We ran DFT (PBEsol) on YNi2P2 (space group P4/nmm) and found that its cell volume (Z = 2) is 138.7 Å³.

When SrZnGa (space group P6$_{3}$/mmc) is calculated with DFT (r2SCAN), the cell volume is 151.5 Å³ and the number of atoms in the cell is 6.

We ran DFT (PBE) on rock-salt LaSb (space group Fm-3m) and found that its cell volume (8 atoms) is 280.8 Å³.

We ran DFT (r2SCAN) on SnSi$_{3}$ (space group P3m1) and found that its cell volume is 94.21 Å³ and its number of atoms in the cell is 4.

When RbVCl$_{6}$ (space group C2/m) is calculated with hybrid DFT (HSE06), the cell volume (Z = 2) is 505.5 Å³.

We ran r2SCAN+rVV10 on MgBeSn$_{2}$As$_{4}$ (space group I$\bar{4}$2m) and found that its cell volume is 391.5 Å³, its number of formula units Z is 2 and its volume per atom is 24.47 Å³.

When Hf$_{7}$Co$_{6}$ (space group R$\bar{3}$m) is calculated with MACE-MPA-0 (machine-learned potential), the cell volume (hexagonal axes, 39 atoms) is 621.3 Å³ and the volume per atom is 15.93 Å³.

We ran r2SCAN+rVV10 on KLiS (space group P4/nmm) and found that its cell volume is 127.0 Å³ and its number of atoms in the cell is 6.

We ran DFT (r2SCAN) on HgSnZn$_{2}$Te$_{4}$ (space group C2/m) and found that its cell volume is 426.7 Å³ and its number of atoms in the cell is 16.

When Ta$_{2}$W$_{3}$Sb$_{2}$ (space group I4/mmm) is calculated with DFT (r2SCAN), the cell volume (Z = 2) is 277.1 Å³.

We ran DFT (r2SCAN) on orthorhombic SrUO$_{4}$ and found that its cell volume (Z = 4) is 358.6 Å³ and its volume per atom is 14.94 Å³.

When BaNiO3 (space group P63mc) is calculated with DFT (r2SCAN) (remark: doubtful), the cell volume (Z = 2) is 132.1 Å³.

When RuSi$_{2}$ (space group Fm$\bar{3}$m) is calculated with AM05, the cell volume is 177.6 Å³ and the number of formula units Z is 4.

When TaRh$_{2}$Ga (space group P4/mmm) is calculated with AM05, the cell volume (Z = 1) is 57.16 Å³ and the volume per atom is 14.29 Å³.

We ran DFT (r2SCAN) on Ca4Mg3H14 (space group P-62m) and found that its cell volume is 228.9 Å³ and its number of atoms in the cell is 21.

We ran DFT (PBEsol) on Sr12Ag2TlIn (space group Cmmm) and found that its cell volume (Z = 2) is 1315 Å³.

We ran PET-OMat-S (machine-learned potential) on Zr$_{8}$Ir$_{5}$RhNi$_{2}$ (space group Cm) and found that its cell volume is 582.4 Å³, its number of formula units Z is 2 and its volume per atom is 18.20 Å³.

When RaSrCuO3 (space group C2/m) is calculated with r2SCAN+U, the cell volume (24 atoms) is 393.1 Å³.

We ran DFT (LDA) on Ga$_{2}$Ge$_{2}$Se$_{2}$S$_{3}$ (space group P3m1) and found that its cell volume (9 atoms) is 173.9 Å³ and its volume per atom is 19.32 Å³.

When Pb$_{2}$SnSTe$_{2}$ (space group P3m1) is calculated with hybrid DFT (HSE06), the cell volume (Z = 1) is 186.4 Å³.

We ran PET-MAD-S 1.6 (machine-learned potential) on chalcopyrite CuGaTe$_{2}$ and found that its cell volume is 438.8 Å³, its number of atoms in the cell is 16 and its volume per atom is 27.43 Å³.

We ran DFT (PBEsol) on GeTaP$_{2}$Cl (space group Ima2) and found that its cell volume is 415.9 Å³ and its number of atoms in the cell is 20.

When Ni$_{6}$PSn$_{2}$ (space group P$\bar{6}$2m) is calculated with DFT (PBE), the cell volume (9 atoms) is 121.5 Å³ and the volume per atom is 13.50 Å³.

We ran DFT (PBEsol) on V2MnOs (space group P4/mmm) and found that its cell volume (Z = 1) is 49.61 Å³.

We ran r2SCAN+rVV10 on Rb$_{2}$S$_{3}$ (space group Cmc2$_{1}$) and found that its cell volume (20 atoms) is 589.2 Å³ and its volume per atom is 29.46 Å³.

When NbCu2 (space group I4/mmm) is calculated with SG4, the cell volume (Z = 2) is 80.84 Å³.

We ran DFT (r2SCAN) on Ge$_{5}$Si$_{3}$ (space group P3m1) and found that its cell volume is 173.3 Å³ and its number of formula units Z is 1.

We ran r2SCANh on Zn8In8Al7BO32 (space group Fmm2) and found that its cell volume is 2513 Å³ and its number of formula units Z is 4.

When CaCu$_{5}$As$_{4}$ (space group P$\bar{3}$m1) is calculated with DFT (r2SCAN), the cell volume is 173.5 Å³ and the number of formula units Z is 1.

When AgAuCuSbS$_{4}$ (space group P222) is calculated with PET-MAD-S 1.6 (machine-learned potential), the cell volume (Z = 1) is 227.4 Å³.

When SrV2MoO8 (space group C2/m) is calculated with DFT (r2SCAN), the cell volume is 359.8 Å³ and the number of atoms in the cell is 24.

We ran DFT (r2SCAN) on Ca$_{3}$Rh$_{2}$Cu (space group P4/mmm) and found that its cell volume is 122.3 Å³ and its number of atoms in the cell is 6.